Computed values

Sc6SiSe2S3 (C2/m, No. 12) | r2SCAN | optical reflectivity R at 450 nm: 30 % | optical reflectivity R at 550 nm: 30 % | optical reflectivity R at 633 nm: 24 % | optical reflectivity R at 650 nm: 23 %
SrPt3Ag2 (P6/mmm, No. 191) | r2SCAN | optical reflectivity R at 450 nm: 56 % | optical reflectivity R at 550 nm: 62 % | optical reflectivity R at 633 nm: 62 % | optical reflectivity R at 650 nm: 62 %
Ca2InSbP (P21/m, No. 11) | r2SCAN+rVV10 | optical reflectivity R at 450 nm: 36 % | optical reflectivity R at 550 nm: 43 % | optical reflectivity R at 633 nm: 50 % | optical reflectivity R at 650 nm: 51 %
HoNi10Si2 (P4/nmm, No. 129) | r2SCAN | optical reflectivity R at 450 nm: 59 % | optical reflectivity R at 550 nm: 61 % | optical reflectivity R at 633 nm: 61 % | optical reflectivity R at 650 nm: 61 %
Ta2NbW (Fm-3m, No. 225) | r2SCAN | optical reflectivity R at 450 nm: 49 % | optical reflectivity R at 550 nm: 46 % | optical reflectivity R at 633 nm: 51 % | optical reflectivity R at 650 nm: 53 %
MgPdAg (P63/mmc) | r2SCAN | optical reflectivity R at 450 nm: 50 % | optical reflectivity R at 550 nm: 58 % | optical reflectivity R at 633 nm: 83 % | optical reflectivity R at 650 nm: 86 %
TiRuRhSb (I-4m2, No. 119) | r2SCAN | optical reflectivity R at 450 nm: 60 % | optical reflectivity R at 550 nm: 54 % | optical reflectivity R at 633 nm: 53 % | optical reflectivity R at 650 nm: 53 %
Ag2Zn3 (I4/mmm, No. 139) | r2SCAN | optical reflectivity R at 450 nm: 70 % | optical reflectivity R at 550 nm: 69 % | optical reflectivity R at 633 nm: 69 % | optical reflectivity R at 650 nm: 71 %
LuMgAu2 (Fm-3m, No. 225) | r2SCAN | optical reflectivity R at 450 nm: 49 % | optical reflectivity R at 550 nm: 75 % | optical reflectivity R at 633 nm: 84 % | optical reflectivity R at 650 nm: 85 %
RbPtPb2 (Cmcm, No. 63) | r2SCAN | optical reflectivity R at 450 nm: 42 % | optical reflectivity R at 550 nm: 45 % | optical reflectivity R at 633 nm: 44 % | optical reflectivity R at 650 nm: 44 %
SrGa2As2 (R-3m) | r2SCAN+rVV10 | optical reflectivity R at 450 nm: 42 % | optical reflectivity R at 550 nm: 41 % | optical reflectivity R at 633 nm: 38 % | optical reflectivity R at 650 nm: 38 %
BaPd2InGa (P4/nmm) | r2SCAN | optical reflectivity R at 450 nm: 45 % | optical reflectivity R at 550 nm: 66 % | optical reflectivity R at 633 nm: 68 % | optical reflectivity R at 650 nm: 70 %
ordered Ta0.5Nb0.5Ir (P4/mmm, No. 123) | r2SCAN | optical reflectivity R at 450 nm: 60 % | optical reflectivity R at 550 nm: 54 % | optical reflectivity R at 633 nm: 47 % | optical reflectivity R at 650 nm: 46 %
SrAuIn (Pnma, No. 62) | r2SCAN | optical reflectivity R at 450 nm: 58 % | optical reflectivity R at 550 nm: 56 % | optical reflectivity R at 633 nm: 52 % | optical reflectivity R at 650 nm: 52 %
ZrPd6Au2 (P42/mnm, No. 136) | r2SCAN | optical reflectivity R at 450 nm: 53 % | optical reflectivity R at 550 nm: 54 % | optical reflectivity R at 633 nm: 58 % | optical reflectivity R at 650 nm: 58 %
Cu3Ag (C2/c, No. 15) | r2SCAN | optical reflectivity R at 450 nm: 56 % | optical reflectivity R at 550 nm: 67 % | optical reflectivity R at 633 nm: 75 % | optical reflectivity R at 650 nm: 78 %
BiAlTaO6 (P312, No. 149) | r2SCAN | optical reflectivity R at 450 nm: 20 % | optical reflectivity R at 550 nm: 18 % | optical reflectivity R at 633 nm: 22 % | optical reflectivity R at 650 nm: 21 %
La5Pd2Al (I4/mcm, No. 140) | r2SCAN | optical reflectivity R at 450 nm: 53 % | optical reflectivity R at 550 nm: 62 % | optical reflectivity R at 633 nm: 63 % | optical reflectivity R at 650 nm: 63 %
ScIrCuAl (F-43m, No. 216) | r2SCAN | optical reflectivity R at 450 nm: 40 % | optical reflectivity R at 550 nm: 37 % | optical reflectivity R at 633 nm: 49 % | optical reflectivity R at 650 nm: 53 %
RuIr6Ga (P4/mmm) | r2SCAN | optical reflectivity R at 450 nm: 71 % | optical reflectivity R at 550 nm: 74 % | optical reflectivity R at 633 nm: 73 % | optical reflectivity R at 650 nm: 73 %
Fe6CoRu (R-3m, No. 166) | r2SCAN | optical reflectivity R at 450 nm: 52 % | optical reflectivity R at 550 nm: 58 % | optical reflectivity R at 633 nm: 61 % | optical reflectivity R at 650 nm: 61 %
Sr8Pd3Ag2 (Cmmm) | r2SCAN | optical reflectivity R at 450 nm: 49 % | optical reflectivity R at 550 nm: 59 % | optical reflectivity R at 633 nm: 63 % | optical reflectivity R at 650 nm: 63 %
SrPtGe2Si (I4mm, No. 107) | r2SCAN | optical reflectivity R at 450 nm: 45 % | optical reflectivity R at 550 nm: 46 % | optical reflectivity R at 633 nm: 53 % | optical reflectivity R at 650 nm: 54 %
Ir2CuGa2 (P4/mbm, No. 127) | r2SCAN | optical reflectivity R at 450 nm: 46 % | optical reflectivity R at 550 nm: 59 % | optical reflectivity R at 633 nm: 57 % | optical reflectivity R at 650 nm: 57 %